PET-OMAD-S (machine-learned potential) gives ilmenite-type magnesium metastannate a conventional cell volume (hexagonal axes, Z = 6) of 340.3 Å³. r2SCAN+U gives ferrobustamite (FeCa5Si6O18) a conventional cell volume of 385.2 Å³, a number of formula units Z of 1 and a volume per atom of 12.84 Å³. r²SCAN predicts that Ru2Y5Sb (#140) has a conventional cell volume of 805.1 Å³ and a number of formula units Z of 4. r2SCAN+U predicts that Co8(IO3F)(SO4)7 (Cm) has a conventional cell volume (Z = 2) of 1091 Å³. GGA-PBEsol predicts that NbBiLi2O6 (#12) has a conventional cell volume (Z = 4) of 510.6 Å³. GGA-PBEsol predicts that Pd8SbSe2 (#12) has a conventional cell volume of 346.2 Å³ and a number of formula units Z of 2. HSE gives ZrPtO4 (I41md) a conventional cell volume of 282.6 Å³ and a number of formula units Z of 4. rev-vdW-DF2 gives CdPb2I6 (#156) a conventional cell volume of 363.4 Å³, a number of atoms in the cell of 9 and a volume per atom of 40.38 Å³. HSE06+D3(BJ) predicts that Ga2In2Se3Te (#8) has a conventional cell volume of 433.7 Å³ and a number of formula units Z of 2. r²SCAN gives AlPd5Mg2 (#55) a conventional cell volume of 238.2 Å³, a number of formula units Z of 2 and a volume per atom of 14.89 Å³. GGA-PBEsol gives AlWV (#156) a conventional cell volume (Z = 1) of 43.55 Å³ and a volume per atom of 14.52 Å³. MACE-MPA-0 (machine-learned potential) gives Ti4Ir (I4/m) a conventional cell volume of 160.7 Å³, a number of atoms in the cell of 10 and a volume per atom of 16.07 Å³. PET-MAD-S 1.6 (machine-learned potential) predicts that Al5GaSb6 (P31m) has a conventional cell volume of 353.3 Å³ and a number of formula units Z of 1. SevenNet-0 (machine-learned potential) gives CdBe3Se2Te2 (#5) a conventional cell volume of 363.1 Å³, a number of formula units Z of 2 and a volume per atom of 22.69 Å³. r2SCAN+rVV10 gives Ti2Ni2SnSb (R3m) a conventional cell volume (hexagonal axes) of 306.0 Å³ and a number of formula units Z of 3. r²SCAN predicts that Hg2MgS3 (#44) has a conventional cell volume of 297.8 Å³ and a number of atoms in the cell of 12.